Computed values

Compound, Space group, System, Theory, Remark, Result
tetragonal Sc₄RuAg₃, "P4/mmm, tetragonal", -, HSE06, -, computed band gap 0.00 eV
AlP₀.₁₂₅As₀.₈₇₅/Ga₀.₆₂₅In₀.₃₇₅P heterojunction (substrate: GaAs(110)), -, -, HSE06 with spin–orbit coupling, -, electron barrier from the first layer into the second 0.116 eV; hole barrier from the first layer into the second -0.168 eV; computed first layer's gap 1.987 eV; computed second layer's gap 1.935 eV
monoclinic SrCoTeO₆, "C2, monoclinic", -, r²SCAN+U, -, energy above hull 2 meV/atom; density 5.15 g/cm³; formation energy with spin-orbit coupling -1.704 eV/atom
monoclinic Ta₃Nb₄Mo₂, "C2/m, monoclinic", -, r²SCAN, -, unscreened plasma energy of free electrons 6.76 eV; least unscreened plasma energy over polarisations 5.97 eV; lowest plasmon 14.05 eV; plasmonic quality −ε1/ε2 at 633 nm 0.09; sunlight absorbed by an opaque piece 32 %; daylight through a 10 nm film 21 %
trigonal Mg₃Au₂Zn₂P₄, "P3̄m1, trigonal", -, r²SCAN, -, permittivity at 633 nm (ε1) 17; permittivity at 633 nm (ε2) 7.7
tetragonal Mg₃Pt₂Au, "P4/mmm, tetragonal", ε_biax = -1.5% in the (110) plane, HSE06, -, lowest optical phonon at the zone centre (negative if imaginary) 59.63 cm⁻¹
Y4PdTeSe2, P2/m, -, r²SCAN+rVV10, -, wavelength (dip in reflectance) 410 nm; reflectance (dip in reflectance) 24 %
tetragonal Zr₂Zn, "I4/mcm, tetragonal", -, r²SCAN, -, quadrupole coupling size (Zn) 12.8 MHz; highest NQR line (Zn) 3.83 MHz
parkerite-type Ni₃Bi₂S₂, -, "(110) slab, outermost layer S, subsurface NiBi₂ and 2 Ni and, on the other side, outermost layer S, subsurface 2 Ni", r²SCAN, -, mean surface energy 0.72 J/m²; mean tensile surface stress averaged over directions 0.2 N/m
tetragonal CaAu₂Zn₂, "I4/mmm, tetragonal", -, r²SCAN, -, elastic constant (C11) 81.0 GPa; elastic constant (C12) 68.0 GPa; elastic constant (C13) 77.2 GPa; elastic constant (C33) 132 GPa; elastic constant (C44) 21.7 GPa; elastic constant (C66) 20.8 GPa
hexagonal NdP₃O₉·3H₂O, "P6̄, hexagonal", -, HSE06, -, electronic permittivity 2.46; refractive index 1.57; birefringence 0.048; reflectance below the gap 0.049; electronic polarisability 18.3 Å³ per formula unit
rhombohedral Ag₅Pd, "R32, rhombohedral", -, SevenNet-l3i5 (machine-learned potential), -, volume 17.5 Å³/atom
rhombohedral CoGaO₃, "R3̄, rhombohedral", -, r²SCAN+U, -, elastic constant (C15) -24.1 GPa
tetragonal Ag₄SiO₄, "P4₂/n, tetragonal", "Si self-interstitial (Siᵢ), host decomposition products as atomic reservoirs", r²SCAN with HSE06 band edges, further charges may be stable, formation energy with Fermi level in mid gap 7.11 eV
Au (100) grown on Ba₂PdF₆ (100), -, -, r²SCAN+rVV10, -, shortest distance across 2.41 Å; interface dipole 0.439 eV
tetragonal LaIrPH, "P4/nmm, tetragonal", -, r²SCAN, -, field gradient Vzz (La) -2.29 ×10²¹ V/m²; field gradient's asymmetry (La) 0.00; quadrupole coupling size (La) 11.4 MHz; highest NQR line (La) 2.44 MHz; field gradient Vzz (P) -3.11 ×10²¹ V/m²; field gradient's asymmetry (P) 0.00